TaMgN2 (I41/amd) by r2SCAN meta-GGA => softest optical mode frequency at q = 0 (negative if unstable) 117.4 cm⁻¹
BaScGeF (P4/nmm) by r2SCAN meta-GGA => softest optical mode frequency at q = 0 (negative if unstable) 52.34 cm⁻¹
Al3InN2As2 (P3m1), at 20 GPa by r2SCAN meta-GGA => softest optical mode frequency at q = 0 (negative if unstable) 29.28 cm⁻¹
CV2 (P-3m1) by MACE-MPA-0 (machine-learned potential) => softest optical mode frequency at q = 0 (negative if unstable) 193.9 cm⁻¹
Fe4AsP (Imma) by r2SCAN meta-GGA (remark: not the ground state) => softest optical mode frequency at q = 0 (negative if unstable) -105.5 cm⁻¹
Ta3Ni (Pm-3n) by SevenNet-l3i5 (machine-learned potential) => softest optical mode frequency at q = 0 (negative if unstable) 76.71 cm⁻¹
KRb2CsH4 (P4/mmm) by PET-OMat-S (machine-learned potential) => softest optical mode frequency at q = 0 (negative if unstable) 40.18 cm⁻¹
PtAu2Al (I-4m2) by vdW-DF-C09 => softest optical mode frequency at q = 0 (negative if unstable) 62.24 cm⁻¹
BiSb3Te6 (Cm) by r2SCAN+D3(BJ) => softest optical mode frequency at q = 0 (negative if unstable) 37.26 cm⁻¹
Rb2AsF5 (I4mm) by DFT (PBEsol) => softest optical mode frequency at q = 0 (negative if unstable) 58.36 cm⁻¹, mean clamped-ion dielectric constant 2.196, n_avg (long-wavelength limit, mean over directions) 1.482, birefringence Δn (n_e − n_o) -0.050
InGaAlBN4 (I-4) by r2SCAN meta-GGA => softest optical mode frequency at q = 0 (negative if unstable) 194.1 cm⁻¹, mean clamped-ion dielectric constant 5.609, n_avg (long-wavelength limit, mean over directions) 2.368, birefringence Δn (n_e − n_o) 0.043
Hf2ZrGa3Al6 (Fmmm) by HSE06 hybrid DFT => softest optical mode frequency at q = 0 (negative if unstable) 74.31 cm⁻¹
fluorite-type In2Au, +0.8% uniaxial strain along [111] by PET-OMAD-S (machine-learned potential) => softest optical mode frequency at q = 0 (negative if unstable) 114.8 cm⁻¹
SbS (P-3m1) by HSE06+D3(BJ) => softest optical mode frequency at q = 0 (negative if unstable) 19.56 cm⁻¹
iron diphosphide (I4/mcm) by HISS => softest optical mode frequency at q = 0 (negative if unstable) 136.9 cm⁻¹
hafnium ditelluride (I4/mmm) by rVV10 => softest optical mode frequency at q = 0 (negative if unstable) -131.4 cm⁻¹
Ag3LiNa2C6 (R32), +1.5% uniaxial strain along [11-20] by r2SCAN meta-GGA => softest optical mode frequency at q = 0 (negative if unstable) 36.33 cm⁻¹, mean clamped-ion dielectric constant 3.565, n_avg (long-wavelength limit, mean over directions) 1.888
NbGa3 (I4/mmm) by DFT (PBEsol) => softest optical mode frequency at q = 0 (negative if unstable) 88.96 cm⁻¹, ρ_ab (phonon-limited, 300 K) 24.33 uOhm cm, phonon contribution to the c-axis resistivity at 300 K 24.09 uOhm cm, λ 0.123, conduction-electron mean free path at 300 K 25.37 nm
As3PSe6 (Pm), on the lattice of As3PTe6 by rVV10 => softest optical mode frequency at q = 0 (negative if unstable) -104.4 cm⁻¹
Pb5Se3Te2 (Immm), at 1 GPa by GFN1-xTB (tight binding) => softest optical mode frequency at q = 0 (negative if unstable) -70.25 cm⁻¹
silicon phosphide (C2/m) by rVV10 => softest optical mode frequency at q = 0 (negative if unstable) 94.98 cm⁻¹
In5Au2Sr (C2/m) by HSE06 hybrid DFT => softest optical mode frequency at q = 0 (negative if unstable) 34.21 cm⁻¹
germanium disulfide (Pna21) by DFT (PBEsol) => softest optical mode frequency at q = 0 (negative if unstable) 62.04 cm⁻¹, lattice thermal conductivity at 300 K, averaged over x, y and z 1.959 W m-1 K-1, lattice thermal conductivity (κ_xx + κ_yy + κ_zz)/3 at 300 K with one isotope per element 1.978 W m-1 K-1
strontium molybdate (R-3m), on the lattice of SrUO4 by DFT (PBEsol) => softest optical mode frequency at q = 0 (negative if unstable) -376.4 cm⁻¹